{"compound": "SrCa2I6", "space_group": "C2/m", "system": "temperature: 300", "method": "r2SCAN+rVV10", "LTC in the direction of easiest heat flow at 300 K from the phonon Boltzmann equation at the r2SCAN level [W/m·K]": 0.65, "lattice contribution to the thermal conductivity at 300 K (directional average, single isotope per element, r2SCAN + BTE) [W/m·K]": 0.54, "r2SCAN BTE 4ph share of heat-carrying phonon scattering at T = 300 K [%]": 24, "phonon MFP at 50% of cumulative κL at 300 K from the Boltzmann transport equation with r2SCAN [nm]": 7.6}
{"compound": "BaCu2O4", "space_group": "Fmmm", "method": "r²SCAN", "ρ_calc [g/cc]": 4.98, "energy relative to competing phases [meV per atom]": 5, "cohesive energy per atom [eV atom⁻¹]": 4.47}
{"compound": "rocksalt sodium fluoride", "space_group": "Fm-3m", "system": "uniaxial strain ε = -1% along [111]", "method": "GW (G0W0@PBE)", "computed band gap Eg [eV]": 10.56, "measured": "unstrained NaF (Fm-3m): band gap = 11.5 eV (approximate)"}
{"compound": "ThIr2", "space_group": "Fd-3m", "method": "r²SCAN", "wavenumber of the lowest optical phonon at the Γ point [cm^-1]": -36, "highest Γ-point phonon frequency without LO–TO splitting [cm^-1]": 205}
{"compound": "Cd2HgSSe2", "space_group": "I-4m2", "method": "Stillinger-Weber (force field)", "V/N [A^3/atom]": 26.9}
{"compound": "PmCuSi", "space_group": "P-62m", "method": "r²SCAN", "ρ_calc [g/cc]": 6.79, "energy relative to competing phases [meV per atom]": 155, "DOS at the Fermi level [per eV per atom]": 0.15}
{"compound": "Ra2TiReO6", "space_group": "C2", "method": "r2SCAN+U", "net magnetic moment μ [μ_B/atom]": 0.00}
{"compound": "NaSrGaH6", "space_group": "F-43m", "method": "the Bethe-Salpeter equation (on r2SCAN's bands)", "Eb^BSE (lowest singlet exciton) [eV]": 0.868, "energy of the first bright exciton relative to the lowest singlet exciton [meV]": 666, "offset above S1 of the lowest singlet exciton that is not optically dark [meV]": 532, "first bright exciton's total oscillator strength [per nm³]": 1.35, "first bright exciton's oscillator strength in its most strongly absorbed polarisation [per nm³]": 1.3, "energy of the lowest singlet exciton relative to the lowest triplet [meV]": 314.7}